{"formula": "SrTi₈S₁₆", "sg": "P-3m1", "xc": "r2SCAN+rVV10", "energy above the ground-state hull [meV atom⁻¹]": 0.0, "cohesive energy [eV/atom]": 5.25, "DOS at the Fermi level [per eV per atom]": 0.43, "Sommerfeld parameter γ from the bare DOS at E_F [mJ/(mol K²)]": 25.2, "ρ_calc [g/cm^3]": 3.12}
{"formula": "Zr₆CoP₂", "sg": "P-62m", "xc": "DFT-r2SCAN", "energy above the ground-state hull [meV atom⁻¹]": 49, "cohesive energy [eV/atom]": 5.91, "DOS at the Fermi level [per eV per atom]": 0.90, "Sommerfeld parameter γ from the bare DOS at E_F [mJ/(mol K²)]": 19.17, "ρ_calc [g/cm^3]": 6.65}
{"formula": "Ni2PdSe4", "sg": "P-1", "xc": "DFT-r2SCAN", "energy above the ground-state hull [meV atom⁻¹]": 39, "cohesive energy [eV/atom]": 3.69, "DOS at the Fermi level [per eV per atom]": 0.54, "Sommerfeld parameter γ from the bare DOS at E_F [mJ/(mol K²)]": 8.96, "ρ_calc [g/cm^3]": 6.98}
{"formula": "Sc₄As₂PS", "sg": "P2/m", "xc": "DFT-r2SCAN", "energy above the ground-state hull [meV atom⁻¹]": 8, "cohesive energy [eV/atom]": 5.31, "DOS at the Fermi level [per eV per atom]": 0.23, "Sommerfeld parameter γ from the bare DOS at E_F [mJ/(mol K²)]": 4.24, "ρ_calc [g/cm^3]": 4.21}
{"formula": "Pt₂Zn₃In₂", "sg": "P6₃/mmc", "xc": "DFT-r2SCAN", "energy above the ground-state hull [meV atom⁻¹]": 21, "cohesive energy [eV/atom]": 3.43, "DOS at the Fermi level [per eV per atom]": 0.37, "Sommerfeld parameter γ from the bare DOS at E_F [mJ/(mol K²)]": 6.09, "ρ_calc [g/cm^3]": 10.69, "DFT+SOC formation energy [eV/atom]": -0.477}
{"formula": "YZrAl4", "sg": "F-43m", "xc": "DFT-r2SCAN", "energy above the ground-state hull [meV atom⁻¹]": 28, "cohesive energy [eV/atom]": 4.60, "DOS at the Fermi level [per eV per atom]": 0.30, "Sommerfeld parameter γ from the bare DOS at E_F [mJ/(mol K²)]": 4.32, "ρ_calc [g/cm^3]": 4.23}
{"formula": "TiFe₂Pt", "sg": "P4/mmm", "xc": "DFT-r2SCAN", "energy above the ground-state hull [meV atom⁻¹]": 80, "cohesive energy [eV/atom]": 5.35, "DOS at the Fermi level [per eV per atom]": 0.66, "Sommerfeld parameter γ from the bare DOS at E_F [mJ/(mol K²)]": 6.28, "ρ_calc [g/cm^3]": 10.86, "DFT+SOC formation energy [eV/atom]": -0.421}
{"formula": "Sc2Co3Al9", "sg": "Cmcm", "xc": "DFT-r2SCAN", "energy above the ground-state hull [meV atom⁻¹]": 0.0, "cohesive energy [eV/atom]": 4.44, "DOS at the Fermi level [per eV per atom]": 0.41, "Sommerfeld parameter γ from the bare DOS at E_F [mJ/(mol K²)]": 13.6, "ρ_calc [g/cm^3]": 4.13}
{"formula": "BaLa₃Au₄", "sg": "Pm", "xc": "DFT-r2SCAN", "energy above the ground-state hull [meV atom⁻¹]": 36, "cohesive energy [eV/atom]": 4.28, "DOS at the Fermi level [per eV per atom]": 0.91, "Sommerfeld parameter γ from the bare DOS at E_F [mJ/(mol K²)]": 17.12, "ρ_calc [g/cm^3]": 9.68, "DFT+SOC formation energy [eV/atom]": -0.855}
{"formula": "LiHgBi", "sg": "F-43m", "xc": "r2SCAN+rVV10", "energy above the ground-state hull [meV atom⁻¹]": 26, "cohesive energy [eV/atom]": 1.89, "DOS at the Fermi level [per eV per atom]": 0.12, "Sommerfeld parameter γ from the bare DOS at E_F [mJ/(mol K²)]": 0.84, "ρ_calc [g/cm^3]": 8.89, "DFT+SOC formation energy [eV/atom]": -0.292}
{"formula": "La₃Pt₂AgIn₃", "sg": "P-62m", "xc": "DFT-r2SCAN", "energy above the ground-state hull [meV atom⁻¹]": 0.0, "cohesive energy [eV/atom]": 4.62, "DOS at the Fermi level [per eV per atom]": 0.48, "Sommerfeld parameter γ from the bare DOS at E_F [mJ/(mol K²)]": 10.17, "ρ_calc [g/cm^3]": 9.46, "DFT+SOC formation energy [eV/atom]": -0.920}
{"formula": "Y2MoRu5B2", "sg": "P4/mbm", "xc": "DFT-r2SCAN", "energy above the ground-state hull [meV atom⁻¹]": 0.0, "cohesive energy [eV/atom]": 6.21, "DOS at the Fermi level [per eV per atom]": 0.52, "Sommerfeld parameter γ from the bare DOS at E_F [mJ/(mol K²)]": 12.2, "ρ_calc [g/cm^3]": 9.37}
{"formula": "Ni₂GaAl₄", "sg": "R-3m", "xc": "DFT-r2SCAN", "energy above the ground-state hull [meV atom⁻¹]": 102, "cohesive energy [eV/atom]": 4.15, "DOS at the Fermi level [per eV per atom]": 0.41, "Sommerfeld parameter γ from the bare DOS at E_F [mJ/(mol K²)]": 6.72, "ρ_calc [g/cm^3]": 4.47}
{"formula": "Sc₄PtZn₂Ga", "sg": "R-3m", "xc": "DFT-r2SCAN", "energy above the ground-state hull [meV atom⁻¹]": 0.0, "cohesive energy [eV/atom]": 4.18, "DOS at the Fermi level [per eV per atom]": 0.48, "Sommerfeld parameter γ from the bare DOS at E_F [mJ/(mol K²)]": 9.12, "ρ_calc [g/cm^3]": 6.57, "DFT+SOC formation energy [eV/atom]": -0.730}
{"formula": "CsIrO₃", "sg": "P6₃/mmc", "xc": "DFT-r2SCAN", "energy above the ground-state hull [meV atom⁻¹]": 0.0, "cohesive energy [eV/atom]": 4.44, "DOS at the Fermi level [per eV per atom]": 0.46, "Sommerfeld parameter γ from the bare DOS at E_F [mJ/(mol K²)]": 5.45, "ρ_calc [g/cm^3]": 6.82, "DFT+SOC formation energy [eV/atom]": -1.194}
{"formula": "Yb₅Re₂O₁₂", "sg": "C2/m", "xc": "DFT-r2SCAN", "energy above the ground-state hull [meV atom⁻¹]": 0.0, "cohesive energy [eV/atom]": 6.04, "DOS at the Fermi level [per eV per atom]": 0.56, "Sommerfeld parameter γ from the bare DOS at E_F [mJ/(mol K²)]": 24.9, "ρ_calc [g/cm^3]": 9.81, "DFT+SOC formation energy [eV/atom]": -2.945}